Crystal; Space group; Functional; Cell volume V [Å³]; Number of formula units Z
HgZnTe2; P3m1; PBEsol; 249.3; 2